Calculated properties

| formula | space group | theory | remark | result |
|---|---|---|---|---|
| trigonal ZrPdTe<sub>4</sub> | P-3m1, No. 164 | OFR2 | - | unit cell volume (Z = 1) 164.7 Å³; volume per atom 27.44 Å³ |
| ZrCoAs | F-43m | SevenNet-0 (machine-learned potential) | - | volume of the conventional unit cell 202.3 Å³; number of atoms in the cell 12 |
| rhombohedral Sc<sub>4</sub>AuCu<sub>2</sub>Ga | R-3m, No. 166 | MACE-MPA-0 (machine-learned potential) | - | volume of the unit cell (hexagonal axes) 440.8 Å³; number of formula units Z 3; volume per atom 18.37 Å³ |
| trigonal W<sub>2</sub>Mo<sub>2</sub>S<sub>5</sub>Se<sub>3</sub> | P3m1, No. 156 | GFN1-xTB (tight binding) | doubtful: it relaxed to a cell whose proportions differ from the given one's by over 8% | conventional cell volume 215.7 Å³; number of formula units Z 1 |
| hexagonal TiPt<sub>2</sub>Ga | P6<sub>3</sub>/mmc, No. 194 | PET-MAD-S 1.6 (machine-learned potential) | - | unit cell volume (8 atoms) 129.0 Å³ |
| tetragonal ordered Cd<sub>0.5</sub>Zn<sub>0.5</sub>Te | I-42d, No. 122 | MACE-MPA-0 (machine-learned potential) | - | conventional cell volume (16 atoms) 529.3 Å³; volume per atom 33.08 Å³ |
| triclinic C<sub>30</sub>H<sub>30</sub>N<sub>6</sub>O<sub>4</sub> | P-1, No. 2 | r2SCAN+rVV10 | - | volume of the unit cell 618.8 Å³; number of atoms in the cell 70 |
| monoclinic ordered LiSrAs<sub>0.75</sub>P<sub>0.25</sub> | Pm, No. 6 | HSE06 hybrid DFT | - | unit-cell volume (12 atoms) 272.7 Å³ |